Computed values

Q: What does DFT-PBEsol give for MgCdZn4Te6 (P3m1)?
A: The unit cell volume (12 atoms) is 357.5 Å³ and the volume per atom is 29.79 Å³.

Q: What does DFT-PBE give for rhombohedral In3Al2N5 (R3m)?
A: The cell volume (hexagonal axes) is 414.2 Å³ and the number of atoms in the cell is 30.

Q: What does DFT (LDA) give for cubic MgPbF6 (Fm-3m)?
A: The unit cell volume (Z = 4) is 510.4 Å³ and the volume per atom is 15.95 Å³.

Q: What does DFT-r2SCAN give for orthorhombic Nb36GaSi23 (Pmm2)?
A: The unit cell volume (Z = 1) is 954.6 Å³ and the volume per atom is 15.91 Å³.

Q: What does DFT (LDA) give for tetragonal CeRhIn5 (P4/mmm)?
A: The volume of the unit cell (Z = 1) is 154.6 Å³.

Task: estimate the MACE-MPA-0 (machine-learned potential) result for Na2TaAsO6 (R-3).
Answer: volume of the conventional unit cell (hexagonal axes) 332.0 Å³ and number of formula units Z 3

Task: estimate the r2SCAN+rVV10 result for tetragonal AgCu2GeTe4 (I-42m).
Answer: cell volume (Z = 2) 436.0 Å³

Task: estimate the DFT (LDA) result for hexagonal tungsten diarsenide (P6222).
Answer: unit-cell volume 140.9 Å³, number of formula units Z 3 and volume per atom 15.65 Å³

Q: What does rev-vdW-DF2 give for rhombohedral KSn2Sb2 (R-3m)?
A: The unit cell volume (hexagonal axes, 15 atoms) is 506.6 Å³.

Task: estimate the PET-MAD-S 1.6 (machine-learned potential) result for tetragonal MgPt4PdSb (P4/mmm).
Answer: unit-cell volume 118.8 Å³ and number of atoms in the cell 7

Q: What does DFT-HSE06 give for CsTlCuAgBr3Cl (P1)?
A: The unit cell volume is 300.3 Å³ and the number of formula units Z is 1.

Task: estimate the GFN1-xTB (tight binding) result for In3GaN4 (P3m1).
Answer: volume of the unit cell 129.0 Å³ and number of formula units Z 1

Q: What does DFT-PBEsol give for tetragonal Ba4ZnCd (P4/nmm)?
A: The cell volume V is 500.0 Å³ and the number of formula units Z is 2.

Q: What does GFN1-xTB (tight binding) give for In3Al2P3As2 (Imm2)?
A: The unit cell volume (20 atoms) is 491.6 Å³ and the volume per atom is 24.58 Å³.

Task: estimate the DFT-r2SCAN result for Mn2Co3Pd7 (P-3m1).
Answer: cell volume (12 atoms) 169.2 Å³

Q: What does DFT-r2SCAN give for orthorhombic Cs2Al2As2O7 (Imm2)?
A: The unit cell volume (26 atoms) is 490.4 Å³ and the volume per atom is 18.86 Å³.